r²SCAN run on tetragonal AsCa2Pd4Sb3 [P-4m2] finished: imaginary part of the interband dielectric function at 0.5 eV = 85, imaginary part of the interband dielectric function at 0.75 eV = 51, imaginary part of the interband dielectric function at 1 eV = 35, imaginary part of the interband dielectric function at 1.25 eV = 27, imaginary part of the interband dielectric function at 1.5 eV = 16, imaginary part of the interband dielectric function at 2 eV = 7.7
r²SCAN run on orthorhombic Al5La6Mg [Cmmm] finished: imaginary part of the interband dielectric function at 0.5 eV = 20, imaginary part of the interband dielectric function at 0.75 eV = 21, imaginary part of the interband dielectric function at 1 eV = 35, imaginary part of the interband dielectric function at 1.25 eV = 47, imaginary part of the interband dielectric function at 1.5 eV = 39, imaginary part of the interband dielectric function at 2 eV = 22
r²SCAN run on tetragonal magnesium metal [I4/mmm] finished: imaginary part of the interband dielectric function at 0.5 eV = 23, imaginary part of the interband dielectric function at 0.75 eV = 102, imaginary part of the interband dielectric function at 1 eV = 89, imaginary part of the interband dielectric function at 1.25 eV = 29, imaginary part of the interband dielectric function at 1.5 eV = 14, imaginary part of the interband dielectric function at 2 eV = 6.3
r²SCAN run on orthorhombic Ca2IrSr [Pnma] finished: imaginary part of the interband dielectric function at 0.5 eV = 37, imaginary part of the interband dielectric function at 0.75 eV = 30, imaginary part of the interband dielectric function at 1 eV = 23, imaginary part of the interband dielectric function at 1.25 eV = 21, imaginary part of the interband dielectric function at 1.5 eV = 16, imaginary part of the interband dielectric function at 2 eV = 13
r²SCAN run on CaGa2Ge [Pnma] finished: imaginary part of the interband dielectric function at 0.5 eV = 49, imaginary part of the interband dielectric function at 0.75 eV = 40, imaginary part of the interband dielectric function at 1 eV = 31, imaginary part of the interband dielectric function at 1.25 eV = 26, imaginary part of the interband dielectric function at 1.5 eV = 30, imaginary part of the interband dielectric function at 2 eV = 31
r²SCAN run on orthorhombic HfMg2Zr4 [Cmmm] finished: imaginary part of the interband dielectric function at 3 eV = 12, imaginary part of the interband dielectric function at 5 eV = 5.7
r²SCAN run on tetragonal AuHf2Pt9 [P4/mmm] finished: imaginary part of the interband dielectric function at 0.5 eV = 55, imaginary part of the interband dielectric function at 0.75 eV = 34, imaginary part of the interband dielectric function at 1 eV = 29, imaginary part of the interband dielectric function at 1.25 eV = 24, imaginary part of the interband dielectric function at 1.5 eV = 27, imaginary part of the interband dielectric function at 2 eV = 37
r²SCAN run on tetragonal CaHf4Pd5 [P4/mmm] finished: imaginary part of the interband dielectric function at 0.5 eV = 101, imaginary part of the interband dielectric function at 0.75 eV = 55, imaginary part of the interband dielectric function at 1 eV = 26, imaginary part of the interband dielectric function at 1.25 eV = 19, imaginary part of the interband dielectric function at 1.5 eV = 12, imaginary part of the interband dielectric function at 2 eV = 7.4
r²SCAN run on cubic Mg3Y [Pm-3m] finished: imaginary part of the interband dielectric function at 3 eV = 12, imaginary part of the interband dielectric function at 5 eV = 4.2
r²SCAN run on orthorhombic CuNa2Se2 [Cmc2_1] finished: imaginary part of the interband dielectric function at 0.5 eV = 13, imaginary part of the interband dielectric function at 0.75 eV = 12, imaginary part of the interband dielectric function at 1 eV = 5.1, imaginary part of the interband dielectric function at 1.25 eV = 2.0, imaginary part of the interband dielectric function at 1.5 eV = 0.84, imaginary part of the interband dielectric function at 2 eV = 2.6
r²SCAN run on monoclinic BaMg9Zn3 [C2/m] finished: imaginary part of the interband dielectric function at 0.5 eV = 128, imaginary part of the interband dielectric function at 0.75 eV = 88, imaginary part of the interband dielectric function at 1 eV = 57, imaginary part of the interband dielectric function at 1.25 eV = 48, imaginary part of the interband dielectric function at 1.5 eV = 40, imaginary part of the interband dielectric function at 2 eV = 18
r²SCAN run on orthorhombic GeNiPt2 [Fmmm] finished: imaginary part of the interband dielectric function at 3 eV = 17, imaginary part of the interband dielectric function at 5 eV = 8.5
r²SCAN run on trigonal Ga6Hf10N [P-31m] finished: imaginary part of the interband dielectric function at 0.5 eV = 39, imaginary part of the interband dielectric function at 0.75 eV = 38, imaginary part of the interband dielectric function at 1 eV = 32, imaginary part of the interband dielectric function at 1.25 eV = 23, imaginary part of the interband dielectric function at 1.5 eV = 20, imaginary part of the interband dielectric function at 2 eV = 17
r²SCAN run on monoclinic Hf4IrRh5 [C2/m] finished: imaginary part of the interband dielectric function at 3 eV = 17, imaginary part of the interband dielectric function at 5 eV = 15
r²SCAN run on trigonal Ag10InMg6 [P-31m] finished: imaginary part of the interband dielectric function at 0.5 eV = 112, imaginary part of the interband dielectric function at 0.75 eV = 49, imaginary part of the interband dielectric function at 1 eV = 24, imaginary part of the interband dielectric function at 1.25 eV = 16, imaginary part of the interband dielectric function at 1.5 eV = 11, imaginary part of the interband dielectric function at 2 eV = 12
r²SCAN run on orthorhombic AlMg14Zr [Amm2] finished: imaginary part of the interband dielectric function at 3 eV = 7.5, imaginary part of the interband dielectric function at 5 eV = 1.3